Within HSE06, tetragonal Ba4Bi2S (#139) is found to have a unit cell volume of 626.8 Å³, a number of formula units Z of 2 and a volume per atom of 44.77 Å³.

Within PBEsol, monoclinic W2V2Ge3Si5 (#6) is found to have a cell volume of 162.5 Å³, a number of atoms in the cell of 12 and a volume per atom of 13.54 Å³.

cubic NbCo2Pt (#225) was studied in LAK, where its unit cell volume (16 atoms) equals 233.6 Å³ and its volume per atom equals 14.60 Å³.

Mg2PbP2 (P-4m2) was studied in PET-MAD-S 1.6 (machine-learned potential), where its unit cell volume (Z = 1) equals 110.9 Å³.

trigonal CaMg2Bi2 (#164) was studied in HSE06, where its unit cell volume (Z = 1) equals 150.6 Å³.

tetragonal MnFe3PtNi3 (#99) was studied in PBEsol, where its unit-cell volume equals 93.67 Å³ and its number of atoms in the cell equals 8.

SnCl4 (P2/c) was studied in PET-OMAD-S+D3(BJ) (machine-learned potential), where its volume of the conventional unit cell equals 251.2 Å³, its number of atoms in the cell equals 10 and its volume per atom equals 25.12 Å³.

trigonal CoZrRuO6 (#163) was studied in r²SCAN+U, where its cell volume V (Z = 2) equals 193.1 Å³.

monoclinic Si2SnGe (#9) was studied in LDA, where its conventional cell volume equals 373.6 Å³, its number of atoms in the cell equals 16 and its volume per atom equals 23.35 Å³.

Within MACE-MPA-0 (machine-learned potential), orthorhombic Sr2Ni2Al (#71) is found to have a unit cell volume (Z = 2) of 234.1 Å³ and a volume per atom of 23.41 Å³.

orthorhombic Sc3FeC4 (#71) was studied in PBEsol, where its unit cell volume (16 atoms) equals 172.8 Å³ and its volume per atom equals 10.80 Å³.

hexagonal Ge3C (#186) was studied in PET-OMAD-S (machine-learned potential), where its volume of the unit cell (8 atoms) equals 135.2 Å³ and its volume per atom equals 16.89 Å³.

Within PBEsol, orthorhombic TiMo5RuAg (#25) is found to have a cell volume V (Z = 1) of 122.1 Å³.

trigonal Ta2Nb2S7Se (#156) was studied in rev-vdW-DF2, where its volume of the conventional unit cell equals 235.4 Å³ and its number of atoms in the cell equals 12.

tetragonal Ti3Pd4 (#139) was studied in r2SCAN, where its unit-cell volume equals 217.2 Å³ and its number of formula units Z equals 2.

monoclinic MgZnO2 (#8) was studied in LDA, where its conventional cell volume (16 atoms) equals 184.6 Å³.

FeCo4Mn (P6/mmm) was studied in SevenNet-0 (machine-learned potential), where its volume of the conventional unit cell (Z = 1) equals 66.50 Å³ and its volume per atom equals 11.08 Å³.

tetragonal Zr5TiSn2 (#139) was studied in HISS, where its cell volume V (16 atoms) equals 345.2 Å³.

Within PBEsol, tetragonal dipotassium tetrachloroplatinate (K2PtCl4) (#123) is found to have a cell volume of 197.5 Å³ and a number of formula units Z of 1.

Within r²SCAN+rVV10, orthorhombic Sc2Co3PtAg2 (#69) is found to have a unit-cell volume of 476.1 Å³, a number of atoms in the cell of 32 and a volume per atom of 14.88 Å³.

Mg4Fe6O13 (Fmm2) was studied in PBE+U, where its cell volume (92 atoms) equals 1295 Å³ and its volume per atom equals 14.08 Å³.

tetragonal Ta4VW (#99) was studied in PBEsol, where its unit cell volume equals 99.43 Å³ and its number of formula units Z equals 1.

orthorhombic iodine(V) fluoride (IF5) (#36) was studied in r²SCAN+D3(BJ), where its conventional cell volume (24 atoms) equals 373.7 Å³.

Within LAK, tetragonal neodymium ditelluride (NdTe2) (#129) is found to have a unit cell volume (Z = 2) of 196.3 Å³.